{"formula": "Sr2PdGa7", "sg": "P-4m2", "xc": "r²SCAN", "principal EFG component Vzz at the Sr site [×10²¹ V/m²]": -2.07, "ηQ(Sr)": 0.32, "size of the Sr NMR quadrupolar coupling CQ [MHz]": 15.3, "highest Sr NQR frequency [MHz]": 2.53, "principal EFG component Vzz at the Pd site [×10²¹ V/m²]": -1.46, "ηQ(Pd)": 0.00}
{"formula": "Ni5Si", "sg": "Cmmm", "case": "(001) surface, ending in 3 Ni over Ni2Si", "xc": "r²SCAN", "E_vac − EF [eV]": 4.82}
{"formula": "monoclinic CaTi(PO4)2", "sg": "C2/m", "xc": "r²SCAN", "V/N [Å3/atom]": 12.2}
{"formula": "Ca6SnO8", "sg": "Fm-3m", "case": "interstitial Sn", "xc": "r²SCAN with HSE06 band edges", "number of unpaired electrons in the +4 charge state": 0.00, "number of unpaired electrons in the +2 charge state": 0.00, "number of unpaired electrons in the 0 charge state": 0.00, "number of unpaired electrons in the -1 charge state": 1}
{"formula": "cubic Sr2OsH6", "sg": "Fm-3m", "xc": "r²SCAN", "lattice contribution to the thermal conductivity at room temperature, maximized over direction (Boltzmann equation, r2SCAN functional) [W/(m K)]": 13.80}
{"formula": "hexagonal YTi5", "sg": "P-62m", "xc": "r²SCAN", "Fermi-level density of states [per eV per atom]": 0.90}
{"formula": "rruffite (Ca2Cu(AsO4)2·2H2O)", "xc": "r²SCAN", "site-resolved magnetic moment (Cu) [μB]": 0.72}
{"formula": "BiCdS2Br", "sg": "C2/m", "case": "Pb on Bi's site, in the growth that favours it most", "xc": "r²SCAN with HSE06 band edges", "remark": "further charges may be stable", "defect formation energy ΔHD,q (q = +1, EF = EV) [eV]": 0.96, "defect formation energy ΔHD,q (q = -1, EF = EV) [eV]": 1.76}
{"formula": "cubic Rb4Pa3NpO12", "sg": "Im-3m", "xc": "r²SCAN", "V/N [Å3/atom]": 16.7}
{"formula": "trigonal Ta5Mo", "sg": "P-3m1", "xc": "BEEF-vdW", "DOS within ~0.4 eV of EF [states/eV per atom]": 1.124}
{"formula": "cubic MgTiIrAl", "sg": "F-43m", "xc": "r²SCAN", "rms vibrational amplitude of magnesium along a single axis at T = 0 K [Å]": 0.053, "rms vibrational amplitude of titanium along a single axis at T = 0 K [Å]": 0.039, "rms vibrational amplitude of iridium along a single axis at T = 0 K [Å]": 0.029, "rms vibrational amplitude of aluminum along a single axis at T = 0 K [Å]": 0.049}
{"formula": "TaVO5", "sg": "P21/c", "xc": "r²SCAN", "E_above_hull [meV/atom]": 0.0, "cohesive energy Ec [eV atom⁻¹]": 6.67, "density ρ [g/cm^3]": 4.53, "SOC-corrected formation energy [eV atom⁻¹]": -2.831}